Simulation summary

According to DFT-r2SCAN, Ca2Ag3ZnGa4 (space group P-4m2) has a nearest neighbours (Ag–Ga) of 2.54 Å, a nearest neighbours (Zn–Ga) of 2.59 Å and a nearest neighbours (Ca–Ga) of 3.26 Å.